Calculated properties

Crystal & Symmetry & Functional & Result \\
\hline
V$_4$OF$_{11}$ & No. 5 & r2SCAN+U & EFG tensor eigenvalue V$_{zz}$ for O 0.54 ×10²¹ V/m²; EFG asymmetry (O) 0.92; absolute value of the nuclear quadrupole coupling constant of oxygen 0.335 MHz; highest-frequency O NQR line 0.090 MHz \\
Cs$_2$TiBr$_4$Cl$_2$ & No. 12 & r2SCAN+rVV10 & EFG tensor eigenvalue V$_{zz}$ for Cs 2.30 ×10²¹ V/m²; EFG asymmetry (Cs) 0.65; absolute value of the nuclear quadrupole coupling constant of cesium 0.191 MHz; highest-frequency Cs NQR line 0.039 MHz; EFG tensor eigenvalue V$_{zz}$ for Ti -2.29 ×10²¹ V/m²; EFG asymmetry (Ti) 0.07 \\
CoAu$_3$(NH$_3$)$_6$(CN)$_6$·2H$_2$O & No. 2 & r2SCAN+rVV10 & EFG tensor eigenvalue V$_{zz}$ for Co 0.87 ×10²¹ V/m²; EFG asymmetry (Co) 0.68; absolute value of the nuclear quadrupole coupling constant of cobalt 8.85 MHz; highest-frequency Co NQR line 1.80 MHz; EFG tensor eigenvalue V$_{zz}$ for O -14.0 ×10²¹ V/m²; EFG asymmetry (O) 0.84 \\
NaZnVO4 & I-4 & r²SCAN & EFG tensor eigenvalue V$_{zz}$ for Na 1.07 ×10²¹ V/m²; EFG asymmetry (Na) 0.00; absolute value of the nuclear quadrupole coupling constant of sodium 2.69 MHz; highest-frequency Na NQR line 1.34 MHz; EFG tensor eigenvalue V$_{zz}$ for Zn 2.02 ×10²¹ V/m²; EFG asymmetry (Zn) 0.00 \\
KIn(SeO4)2 & R-3 & r²SCAN & EFG tensor eigenvalue V$_{zz}$ for K 1.86 ×10²¹ V/m²; EFG asymmetry (K) 0.00; absolute value of the nuclear quadrupole coupling constant of potassium 2.71 MHz; highest-frequency K NQR line 1.36 MHz; EFG tensor eigenvalue V$_{zz}$ for In -2.08 ×10²¹ V/m²; EFG asymmetry (In) 0.00 \\
BaCuCrF7 & Cc & r2SCAN+U & EFG tensor eigenvalue V$_{zz}$ for Ba -7.54 ×10²¹ V/m²; EFG asymmetry (Ba) 0.41; absolute value of the nuclear quadrupole coupling constant of barium 43.0 MHz; highest-frequency Ba NQR line 22.1 MHz; EFG tensor eigenvalue V$_{zz}$ for Cu 27.4 ×10²¹ V/m²; EFG asymmetry (Cu) 0.10 \\
SrAg$_2$Sn$_2$ & No. 129 & r²SCAN & EFG tensor eigenvalue V$_{zz}$ for Sr 2.06 ×10²¹ V/m²; EFG asymmetry (Sr) 0.00; absolute value of the nuclear quadrupole coupling constant of strontium 15.2 MHz; highest-frequency Sr NQR line 2.53 MHz \\
CrFeRh4Ga2 & P4/mmm & r²SCAN & EFG tensor eigenvalue V$_{zz}$ for Cr -0.08 ×10²¹ V/m²; EFG asymmetry (Cr) 0.00; absolute value of the nuclear quadrupole coupling constant of chromium 0.280 MHz; highest-frequency Cr NQR line 0.140 MHz; EFG tensor eigenvalue V$_{zz}$ for Fe 0.61 ×10²¹ V/m²; EFG asymmetry (Fe) 0.00 \\
Pb$_4$Pt$_2$Sb$_2$O$_{13}$ & No. 44 & r²SCAN & EFG tensor eigenvalue V$_{zz}$ for Sb 5.98 ×10²¹ V/m²; EFG asymmetry (Sb) 0.25; absolute value of the nuclear quadrupole coupling constant of antimony 78.5 MHz; highest-frequency Sb NQR line 23.3 MHz \\
PbAtBr2 & C2/m & r2SCAN+rVV10 & EFG tensor eigenvalue V$_{zz}$ for Pb -5.30 ×10²¹ V/m²; EFG asymmetry (Pb) 0.50; EFG tensor eigenvalue V$_{zz}$ for At 271 ×10²¹ V/m²; EFG asymmetry (At) 0.20 \\
demicheleite-(I) (bismuth sulfide iodide) & - & r2SCAN+rVV10 & EFG tensor eigenvalue V$_{zz}$ for Bi -32.1 ×10²¹ V/m²; EFG asymmetry (Bi) 0.25; absolute value of the nuclear quadrupole coupling constant of bismuth 328 MHz; highest-frequency Bi NQR line 54.4 MHz; EFG tensor eigenvalue V$_{zz}$ for S -5.65 ×10²¹ V/m²; EFG asymmetry (S) 0.71 \\
La3Pd3Al & Cmcm & r²SCAN & EFG tensor eigenvalue V$_{zz}$ for Al 1.11 ×10²¹ V/m²; EFG asymmetry (Al) 0.42; absolute value of the nuclear quadrupole coupling constant of aluminum 3.92 MHz; highest-frequency Al NQR line 1.14 MHz \\
Rb2K2ZnAs2 & R-3m & r2SCAN+rVV10 & EFG tensor eigenvalue V$_{zz}$ for As 5.96 ×10²¹ V/m²; EFG asymmetry (As) 0.00; absolute value of the nuclear quadrupole coupling constant of arsenic 44.8 MHz; highest-frequency As NQR line 22.4 MHz \\
tetragonal Ac2NTeF & #119 & r2SCAN+rVV10 & EFG tensor eigenvalue V$_{zz}$ for Ac -31.6 ×10²¹ V/m²; EFG asymmetry (Ac) 0.06; EFG tensor eigenvalue V$_{zz}$ for N 0.039 ×10²¹ V/m²; EFG asymmetry (N) 0.00; absolute value of the nuclear quadrupole coupling constant of nitrogen 0.019 MHz; highest-frequency N NQR line 0.014 MHz \\
Ag$_5$SbSe$_5$ & No. 12 & r²SCAN & EFG tensor eigenvalue V$_{zz}$ for Sb 4.84 ×10²¹ V/m²; EFG asymmetry (Sb) 0.85; absolute value of the nuclear quadrupole coupling constant of antimony 63.6 MHz; highest-frequency Sb NQR line 17.2 MHz \\
LaNiP & P63/mmc & r²SCAN & EFG tensor eigenvalue V$_{zz}$ for Ni 9.29 ×10²¹ V/m²; EFG asymmetry (Ni) 0.00; absolute value of the nuclear quadrupole coupling constant of nickel 36.4 MHz; highest-frequency Ni NQR line 18.2 MHz; EFG tensor eigenvalue V$_{zz}$ for P -1.88 ×10²¹ V/m²; EFG asymmetry (P) 0.00 \\